DFT results

| Compound | Symmetry | Theory | Result |
|---|---|---|---|
| Ba3HfTi2O9 | Cmm2 | SevenNet-0+D3(BJ) (machine-learned potential) | unit cell volume (30 atoms) 409.1 Å³ |
| Ag2 Cd1 O4 Si1 | I-42m, No. 121 | r²SCAN+rVV10 | cell volume (Z = 2) 223.1 Å³ |
| CaLa2Ag6 | P6/mmm | PET-OMat-S (machine-learned potential) | cell volume (Z = 1) 223.2 Å³ |
| Hf3 S4 Se2 | P31m, No. 157 | DFT-LDA | unit cell volume 194.7 Å³; number of atoms in the cell 9 |